Simulation summary

With r2SCAN shifted to the HSE06 gap, we obtain for monoclinic F4Sr (space group #12) a calculated absorption threshold measured from the band-gap energy of 0.02 eV, a direct-transition absorption onset at α = 10 × 10⁴ cm⁻¹ of 3.79 eV, an α at 589 nm (direct transitions only) of 0.00 per μm and an ideal solar cell efficiency for a 0.5 μm thick absorber with direct absorption only of 0.3 %.
Calculations on orthorhombic Mn2NiO4 (space group #74) with r2SCAN+U shifted to the HSE06 gap yield a calculated absorption threshold measured from the band-gap energy of 0.41 eV, a direct-transition absorption onset at α = 10 × 10⁴ cm⁻¹ of 1.95 eV, an α at 589 nm (direct transitions only) of 15 per μm and an ideal solar cell efficiency for a 0.5 μm thick absorber with direct absorption only of 19.8 %.
Calculations on Ba2YWO6 (space group R-3m) with r2SCAN+U shifted to the HSE06 gap yield a calculated absorption threshold measured from the band-gap energy of 0.49 eV, a direct-transition absorption onset at α = 10 × 10⁴ cm⁻¹ of 1.36 eV, an α at 589 nm (direct transitions only) of 1.1 per μm and an ideal solar cell efficiency for a 0.5 μm thick absorber with direct absorption only of 14.0 %.
Calculations on Ti3O5 (space group P1) with r2SCAN+U shifted to the HSE06 gap yield a calculated absorption threshold measured from the band-gap energy of 0.12 eV, a direct-transition absorption onset at α = 10 × 10⁴ cm⁻¹ of 1.55 eV, an α at 589 nm (direct transitions only) of 17 per μm and an ideal solar cell efficiency for a 0.5 μm thick absorber with direct absorption only of 29.7 %.
Calculations on rhombohedral ordered SrTe0.5S0.5 (space group #166) with r2SCAN+rVV10 shifted to the HSE06 gap yield a calculated absorption threshold measured from the band-gap energy of 0.69 eV, a direct-transition absorption onset at α = 10 × 10⁴ cm⁻¹ of 3.51 eV, an α at 589 nm (direct transitions only) of 0.00 per μm and an ideal solar cell efficiency for a 0.5 μm thick absorber with direct absorption only of 2.5 %.
With r2SCAN shifted to the HSE06 gap, we obtain for monoclinic Ca3CuO6Rh (space group #15) a calculated absorption threshold measured from the band-gap energy of 0.16 eV, a direct-transition absorption onset at α = 10 × 10⁴ cm⁻¹ of 1.65 eV, an α at 589 nm (direct transitions only) of 19 per μm and an ideal solar cell efficiency for a 0.5 μm thick absorber with direct absorption only of 26.3 %.
With r2SCAN+rVV10 shifted to the HSE06 gap, we obtain for tetragonal Na2SrTe4U (space group #119) a calculated absorption threshold measured from the band-gap energy of 0.01 eV, a direct-transition absorption onset at α = 10 × 10⁴ cm⁻¹ of 2.06 eV, an α at 589 nm (direct transitions only) of 15 per μm and an ideal solar cell efficiency for a 0.5 μm thick absorber with direct absorption only of 31.3 %.
Calculations on Li3ErY2Se6 (space group C2/m) with r2SCAN shifted to the HSE06 gap (remark: 4f levels left out) yield a calculated absorption threshold measured from the band-gap energy of 1.17 eV, a direct-transition absorption onset at α = 10 × 10⁴ cm⁻¹ of 3.63 eV, an α at 589 nm (direct transitions only) of 0.00 per μm and an ideal solar cell efficiency for a 0.5 μm thick absorber with direct absorption only of 0.7 %.
Calculations on monoclinic Mn2O7V2 (space group #14) with r2SCAN+U shifted to the HSE06 gap yield a calculated absorption threshold measured from the band-gap energy of 0.05 eV, a direct-transition absorption onset at α = 10 × 10⁴ cm⁻¹ of 2.85 eV, an α at 589 nm (direct transitions only) of 0.00 per μm and an ideal solar cell efficiency for a 0.5 μm thick absorber with direct absorption only of 8.4 %.
With r2SCAN+rVV10 shifted to the HSE06 gap, we obtain for KBSe3 (space group Cc) a calculated absorption threshold measured from the band-gap energy of 0.23 eV, a direct-transition absorption onset at α = 10 × 10⁴ cm⁻¹ of 3.10 eV, an α at 589 nm (direct transitions only) of 0.00 per μm and an ideal solar cell efficiency for a 0.5 μm thick absorber with direct absorption only of 10.1 %.
With r2SCAN+rVV10 shifted to the HSE06 gap, we obtain for trigonal BrPaSSe (space group #156) a calculated absorption threshold measured from the band-gap energy of 0.06 eV, a direct-transition absorption onset at α = 10 × 10⁴ cm⁻¹ of 2.24 eV, an α at 589 nm (direct transitions only) of 0.00 per μm and an ideal solar cell efficiency for a 0.5 μm thick absorber with direct absorption only of 18.1 %.
With r2SCAN+rVV10 shifted to the HSE06 gap, we obtain for monoclinic CuInSTe (space group #9) a calculated absorption threshold measured from the band-gap energy of 0.04 eV, a direct-transition absorption onset at α = 10 × 10⁴ cm⁻¹ of 2.08 eV, an α at 589 nm (direct transitions only) of 10 per μm and an ideal solar cell efficiency for a 0.5 μm thick absorber with direct absorption only of 31.3 %.
Calculations on triclinic PdSe3Te (space group #2) with r2SCAN+rVV10 shifted to the HSE06 gap yield a calculated absorption threshold measured from the band-gap energy of 0.32 eV, a direct-transition absorption onset at α = 10 × 10⁴ cm⁻¹ of 1.09 eV, an α at 589 nm (direct transitions only) of 45 per μm and an ideal solar cell efficiency for a 0.5 μm thick absorber with direct absorption only of 15.4 %.
With r2SCAN+rVV10 shifted to the HSE06 gap, we obtain for orthorhombic Br5SbSr4 (space group #71) a calculated absorption threshold measured from the band-gap energy of 0.02 eV, a direct-transition absorption onset at α = 10 × 10⁴ cm⁻¹ of 3.33 eV, an α at 589 nm (direct transitions only) of 1.2 per μm and an ideal solar cell efficiency for a 0.5 μm thick absorber with direct absorption only of 20.2 %.
Calculations on triclinic Ag5Au3S4 (space group #1) with r2SCAN shifted to the HSE06 gap yield a calculated absorption threshold measured from the band-gap energy of 0.07 eV, a direct-transition absorption onset at α = 10 × 10⁴ cm⁻¹ of 2.71 eV, an α at 589 nm (direct transitions only) of 1.6 per μm and an ideal solar cell efficiency for a 0.5 μm thick absorber with direct absorption only of 21.3 %.
Calculations on orthorhombic BaMn3O12P3 (space group #74) with r2SCAN+U shifted to the HSE06 gap yield a calculated absorption threshold measured from the band-gap energy of 0.01 eV, a direct-transition absorption onset at α = 10 × 10⁴ cm⁻¹ of 1.87 eV, an α at 589 nm (direct transitions only) of 15 per μm and an ideal solar cell efficiency for a 0.5 μm thick absorber with direct absorption only of 32.2 %.
Calculations on Li2PbCeBr8 (space group P-1) with r2SCAN+rVV10 shifted to the HSE06 gap yield a calculated absorption threshold measured from the band-gap energy of 0.25 eV, a direct-transition absorption onset at α = 10 × 10⁴ cm⁻¹ of 2.79 eV, an α at 589 nm (direct transitions only) of 2.6 per μm and an ideal solar cell efficiency for a 0.5 μm thick absorber with direct absorption only of 18.8 %.
Calculations on monoclinic Bi2Na3NpS6 (space group #12) with r2SCAN shifted to the HSE06 gap yield a calculated absorption threshold measured from the band-gap energy of 0.43 eV, a direct-transition absorption onset at α = 10 × 10⁴ cm⁻¹ of 3.81 eV, an α at 589 nm (direct transitions only) of 0.00 per μm and an ideal solar cell efficiency for a 0.5 μm thick absorber with direct absorption only of 9.2 %.
With r2SCAN shifted to the HSE06 gap, we obtain for orthorhombic Ag2F8PdTl (space group #65) a calculated absorption threshold measured from the band-gap energy of 0.11 eV, a direct-transition absorption onset at α = 10 × 10⁴ cm⁻¹ of 1.84 eV and an ideal solar cell efficiency for a 0.5 μm thick absorber with direct absorption only of 26.8 %.
Calculations on monoclinic Ag2NpS6Y2 (space group #12) with r2SCAN shifted to the HSE06 gap yield a calculated absorption threshold measured from the band-gap energy of 0.11 eV, a direct-transition absorption onset at α = 10 × 10⁴ cm⁻¹ of 3.35 eV, an α at 589 nm (direct transitions only) of 0.00 per μm and an ideal solar cell efficiency for a 0.5 μm thick absorber with direct absorption only of 13.8 %.
With r2SCAN shifted to the HSE06 gap, we obtain for monoclinic Ce2N6Sr3Zr (space group #12) a calculated absorption threshold measured from the band-gap energy of 0.02 eV, a direct-transition absorption onset at α = 10 × 10⁴ cm⁻¹ of 2.19 eV, an α at 589 nm (direct transitions only) of 6.0 per μm and an ideal solar cell efficiency for a 0.5 μm thick absorber with direct absorption only of 24.8 %.
Calculations on monoclinic LaS6Tl3Y2 (space group #12) with r2SCAN+rVV10 shifted to the HSE06 gap yield a calculated absorption threshold measured from the band-gap energy of 0.87 eV, a direct-transition absorption onset at α = 10 × 10⁴ cm⁻¹ of 3.68 eV, an α at 589 nm (direct transitions only) of 0.00 per μm and an ideal solar cell efficiency for a 0.5 μm thick absorber with direct absorption only of 2.7 %.
Calculations on monoclinic Se3Sr2 (space group #15) with r2SCAN+rVV10 shifted to the HSE06 gap yield a calculated absorption threshold measured from the band-gap energy of 0.10 eV, a direct-transition absorption onset at α = 10 × 10⁴ cm⁻¹ of 2.62 eV, an α at 589 nm (direct transitions only) of 0.00 per μm and an ideal solar cell efficiency for a 0.5 μm thick absorber with direct absorption only of 10.4 %.
Calculations on WSe2 (space group P-6m2) with r2SCAN+rVV10 shifted to the HSE06 gap yield a calculated absorption threshold measured from the band-gap energy of 0.42 eV, a direct-transition absorption onset at α = 10 × 10⁴ cm⁻¹ of 2.04 eV, an α at 589 nm (direct transitions only) of 13 per μm and an ideal solar cell efficiency for a 0.5 μm thick absorber with direct absorption only of 17.3 %.
Calculations on monoclinic Br2CsSe4Tc3 (space group #14) with r2SCAN+rVV10 shifted to the HSE06 gap yield a calculated absorption threshold measured from the band-gap energy of 0.18 eV, a direct-transition absorption onset at α = 10 × 10⁴ cm⁻¹ of 1.98 eV, an α at 589 nm (direct transitions only) of 4.4 per μm and an ideal solar cell efficiency for a 0.5 μm thick absorber with direct absorption only of 23.8 %.
With r2SCAN+U shifted to the HSE06 gap, we obtain for tetragonal CrGaIrO6 (space group #102) a calculated absorption threshold measured from the band-gap energy of 0.10 eV, a direct-transition absorption onset at α = 10 × 10⁴ cm⁻¹ of 1.09 eV, an α at 589 nm (direct transitions only) of 40 per μm and an ideal solar cell efficiency for a 0.5 μm thick absorber with direct absorption only of 25.6 %.
Calculations on monoclinic Ca2CoO6Sc (space group #14) with r2SCAN+U shifted to the HSE06 gap yield a calculated absorption threshold measured from the band-gap energy of 0.09 eV, a direct-transition absorption onset at α = 10 × 10⁴ cm⁻¹ of 2.06 eV, an α at 589 nm (direct transitions only) of 13 per μm and an ideal solar cell efficiency for a 0.5 μm thick absorber with direct absorption only of 24.5 %.
With r2SCAN+rVV10 shifted to the HSE06 gap, we obtain for hexagonal BiCs2K (space group #194) a calculated absorption threshold measured from the band-gap energy of 0.39 eV, a direct-transition absorption onset at α = 10 × 10⁴ cm⁻¹ of 1.64 eV, an α at 589 nm (direct transitions only) of 16 per μm and an ideal solar cell efficiency for a 0.5 μm thick absorber with direct absorption only of 11.4 %.
With r2SCAN+U shifted to the HSE06 gap, we obtain for monoclinic LaMoO6Sr2 (space group #12) a calculated absorption threshold measured from the band-gap energy of 1.63 eV, a direct-transition absorption onset at α = 10 × 10⁴ cm⁻¹ of 3.29 eV, an α at 589 nm (direct transitions only) of 0.62 per μm and an ideal solar cell efficiency for a 0.5 μm thick absorber with direct absorption only of 7.7 %.
With r2SCAN+rVV10 shifted to the HSE06 gap, we obtain for monoclinic IPaS4 (space group #11) a calculated absorption threshold measured from the band-gap energy of 0.33 eV, a direct-transition absorption onset at α = 10 × 10⁴ cm⁻¹ of 2.52 eV, an α at 589 nm (direct transitions only) of 0.88 per μm and an ideal solar cell efficiency for a 0.5 μm thick absorber with direct absorption only of 17.0 %.
With r2SCAN+U shifted to the HSE06 gap, we obtain for monoclinic FeLi4O6Ru (space group #5) a calculated absorption threshold measured from the band-gap energy of 0.02 eV, a direct-transition absorption onset at α = 10 × 10⁴ cm⁻¹ of 2.74 eV, an α at 589 nm (direct transitions only) of 0.00 per μm and an ideal solar cell efficiency for a 0.5 μm thick absorber with direct absorption only of 11.6 %.
With r2SCAN shifted to the HSE06 gap, we obtain for monoclinic CaIrO4 (space group #7) a calculated absorption threshold measured from the band-gap energy of 0.07 eV, a direct-transition absorption onset at α = 10 × 10⁴ cm⁻¹ of 1.14 eV and an ideal solar cell efficiency for a 0.5 μm thick absorber with direct absorption only of 29.7 %.